Q: What does r²SCAN give for Ru4Al3Ge (space group Im-3m, cubic)?
A: The unit cell volume (16 atoms) is 212.0 Å³.

Task: estimate the GGA-PBE result for HfN (space group P63/mmc, hexagonal).
Answer: unit cell volume 46.97 Å³ and number of formula units Z 2

Task: estimate the GGA-PBEsol result for Rb2NaAgTi2O6 (space group C2, monoclinic).
Answer: unit cell volume (24 atoms) 359.9 Å³ and volume per atom 15.00 Å³

Q: What does PET-OMat-S (machine-learned potential) give for normal spinel ZnV2O4 (remark: not the ground state)?
A: The unit cell volume is 629.7 Å³, the number of atoms in the cell is 56 and the volume per atom is 11.24 Å³.

Task: estimate the MACE-MPA-0 (machine-learned potential) result for beta-NaFeO2-type ZnGeN2.
Answer: unit cell volume 189.5 Å³ and number of atoms in the cell 16

Q: What does Stillinger-Weber (force field) give for ordered Zn0.75Cd0.25Se (space group P-43m, cubic)?
A: The unit cell volume (8 atoms) is 191.2 Å³.

Task: estimate the r²SCAN result for Ag4Ru4O13 (space group P2/c, monoclinic).
Answer: unit cell volume 514.9 Å³ and number of atoms in the cell 42

Q: What does PET-OMAD-S (machine-learned potential) give for Ti2NbTaAl8 (space group Cm)?
A: The unit cell volume is 376.7 Å³, the number of formula units Z is 2 and the volume per atom is 15.70 Å³.

Task: estimate the r²SCAN result for LiMn2GaO4 (space group I-42m) (remark: not the ground state).
Answer: unit cell volume (Z = 2) 194.4 Å³

Task: estimate the LDA result for TiReS2Se2 (space group P3m1, trigonal).
Answer: unit cell volume 109.7 Å³, number of atoms in the cell 6 and volume per atom 18.29 Å³

Q: What does r²SCAN give for orthorhombic CaVO3?
A: The unit cell volume (Z = 4) is 213.2 Å³.

Task: estimate the r²SCAN result for Ga4N2PAs (space group I-42m, tetragonal).
Answer: unit cell volume (Z = 2) 255.7 Å³

Q: What does HSE06+D3(BJ) give for CdSbCl (space group P21/m, monoclinic) (remark: doubtful: it relaxed to a cell whose proportions differ from the given one's by over 8%)?
A: The unit cell volume is 170.3 Å³ and the number of atoms in the cell is 6.

Q: What does vdW-DF-cx give for calcite-type FeBO3 (space group R-3c)?
A: The unit cell volume (hexagonal axes) is 266.7 Å³, the number of atoms in the cell is 30 and the volume per atom is 8.890 Å³.

Task: estimate the r²SCAN result for La3Al5SnO14 (space group P321).
Answer: unit cell volume (Z = 1) 292.7 Å³ and volume per atom 12.72 Å³

Task: estimate the r²SCAN result for Ba3Al3Si2 (space group Cmcm, orthorhombic).
Answer: unit cell volume 956.2 Å³ and number of atoms in the cell 32

Q: What does TM give for ZrNbBi (space group I4/mmm, tetragonal)?
A: The unit cell volume is 264.2 Å³, the number of atoms in the cell is 12 and the volume per atom is 22.02 Å³.

Q: What does GGA-PBEsol give for In4SbN3 (space group P-43m, cubic)?
A: The unit cell volume (Z = 1) is 155.2 Å³ and the volume per atom is 19.40 Å³.

Task: estimate the GGA-PBEsol result for zinc-blende ZnSe (space group F-43m, cubic).
Answer: unit cell volume (8 atoms) 178.5 Å³ and volume per atom 22.31 Å³

Q: What does MACE-MPA-0 (machine-learned potential) give for MnPd2Cu (space group Fm-3m, cubic)?
A: The unit cell volume is 229.6 Å³, the number of formula units Z is 4 and the volume per atom is 14.35 Å³.

Q: What does GGA-PBEsol give for RuPdGe2 (space group Pmc21, orthorhombic)?
A: The unit cell volume (8 atoms) is 120.4 Å³.

Q: What does MACE-MPA-0 (machine-learned potential) give for MnAgF6 (space group R-3, rhombohedral)?
A: The unit cell volume (hexagonal axes, 24 atoms) is 346.4 Å³ and the volume per atom is 14.43 Å³.

Q: What does r²SCAN give for CsLiAs2O6 (space group P1)?
A: The unit cell volume (20 atoms) is 334.4 Å³.

Task: estimate the B1WC result for Sr3SnSe (space group Pm-3m, cubic).
Answer: unit cell volume (5 atoms) 188.6 Å³